Simulation summary

Calculations on Mo5Cr3 (P4/mmm) with r2SCAN meta-GGA yield a volume of 14.1 Å³ per atom.
With r2SCAN meta-GGA, we obtain for a neutral carbon-site vacancy (V(C)) in C₄IrSc₃ (No. 71) (C-rich limit) a unrelaxed formation energy of 1.88 eV and a change of net moment of 0.0 μB.
Calculations on CoFeO₈P₂ (No. 1) with r²SCAN+U shifted to the HSE06 gap yield a computed onset above band gap of 0.08 eV, an onset of direct absorption at 10 per μm of 1.88 eV, a direct absorption at 589 nm of 15 per μm and an efficiency of an ideal solar cell 0.5 μm thick by direct absorption of 25.5 %.
Calculations on RbSnIO6 (P6322) with r²SCAN shifted to the HSE06 gap yield an onset of direct absorption at 1 per μm of 5.01 eV, a computed onset above band gap of 0.83 eV, an onset of direct absorption at 10 per μm of 5.30 eV, a direct absorption at 589 nm of 0.00 per μm and an efficiency of an ideal solar cell 0.5 μm thick by direct absorption of 0.0 %.
With r2SCAN meta-GGA, we obtain for CaPd2Cu3 (P6/mmm) an interband ε2 (3 eV) of 9.7 and an interband ε2 (5 eV) of 5.0.
Calculations on Br₆RbTl₅ (No. 12) with HSE06 hybrid DFT yield a computed least direct gap of 3.25 eV, a computed band gap with spin-orbit coupling of 2.98 eV and a computed least direct gap with spin-orbit coupling of 2.98 eV.
Calculations on As₉BFeGa₇O₃₆ (No. 5) with two-component LDA yield a positron lifetime in the perfect crystal of 213 ps.
With r²SCAN with spin–orbit coupling, we obtain for C₄₂H₃₀N₂O₂ (No. 2) a valence spin splitting of 0.00 meV, a valence spin splitting coefficient α of 0.00 eV Å, a conduction spin splitting of 0.00 meV and a conduction spin splitting coefficient α of 0.00 eV Å.
With r2SCAN meta-GGA, we obtain for NaVOF₄·H₂O (No. 33) an elastic constant (C44) of 11.8 GPa, an elastic constant (C55) of 11.2 GPa and an elastic constant (C66) of 10.3 GPa.
Calculations on B₂CuO₆Sn (No. 2) with r²SCAN+U yield a field gradient Vzz (Cu) of -22.2 ×10²¹ V/m², a field gradient's asymmetry (Cu) of 0.02, a quadrupole coupling size (Cu) of 118 MHz, a highest NQR line (Cu) of 59.1 MHz, a field gradient Vzz (Sn) of -9.50 ×10²¹ V/m² and a field gradient's asymmetry (Sn) of 0.15.
With r2SCAN meta-GGA, we obtain for Co₂MnS₄ (No. 91) a states at the Fermi level per eV per atom of its element (Co 3d) of 0.56, a states at the Fermi level per eV per atom of its element (Mn 3d) of 0.34 and a states at the Fermi level per eV per atom of its element (S 3p) of 0.15.
With r2SCAN meta-GGA, we obtain for FeGaTi₂ (No. 123) a log moment slope with log volume of 2.24 and a hydrostatic bulk modulus of 130 GPa.
Calculations on PrGdAg2O4 (P-3m1) with r2SCAN meta-GGA yield a distance to the next valence band of its spin of 0.00 eV.
Calculations on CrSbTe₃ (No. 62) with HSE06 hybrid DFT yield a computed least direct gap of 1.01 eV and a computed band gap with spin-orbit coupling of 0.83 eV.
Calculations on valence-band holes in lithium orthotitanate (No. 63) with r²SCAN with spin–orbit coupling yield a highest power factor over relaxation time (300 K) of 26 ×10¹⁰ W/(m K² s), a highest power factor over relaxation time (600 K) of 36 ×10¹⁰ W/(m K² s) and a highest power factor over relaxation time (900 K) of 37 ×10¹⁰ W/(m K² s).
With r²SCAN+rVV10, we obtain for GaK₃Se₃ (No. 14) a formation energy of -1.27 eV per atom.
Calculations on Cs₂O₁₂ScTe₃ (No. 166) with HSE06 hybrid DFT yield a sizes of the largest moments within atomic spheres (O) of 0.12 μB.
Calculations on the zinc–silicon complex (Zn(Al)–Si(Al)) in alpha-aluminum(III) oxide (No. 167) with PBE0 (remark: some electrons of Si_Al–Zn_Al(-4) may be the host's own; Si_Al–Zn_Al(-4) may not be converged) yield a transition level above valence band (-2/-4) of 8.47 eV.
With r²SCAN+U, we obtain for Ac₂MnNiO₆ (No. 12) a formation energy of -2.84 eV per atom.
With r2SCAN meta-GGA, we obtain for Ge₄InNi₂Y₄ (No. 12) a colour CIELAB (L*) of 76, a colour CIELAB (a*) of 0.00, a colour CIELAB (b*) of 4 and a colour CIELAB (C*) of 4.
With r²SCAN+SOC, we obtain for B₂Ni₂Y (No. 70) (-2% axial strain in the [001] direction) a density of states within about 0.2 eV of the Fermi level of 0.462 states/eV per atom.
With PET-OMat-S (machine-learned potential), we obtain for Ag₄Cu₅Ti (No. 156) a lowest optical phonon at the zone centre (negative if imaginary) of 23.20 cm⁻¹.
Calculations on O₃Sr₅ (No. 129) with r2SCAN meta-GGA yield a volume of 27.2 Å³ per atom.
Calculations on the (100) facet of Ca₂Se₄Si (No. 62) (Ca-terminated, with 2 Se beneath) with r²SCAN+rVV10 yield a surface energy of 0.71 J/m².